Calculated properties

With r2SCAN, we obtain for Li7NaSe4 (#215) a ΔH_mix relative to Li2Se (Fm-3m) and Na2Se (Fm-3m) of 23.91 meV per atom.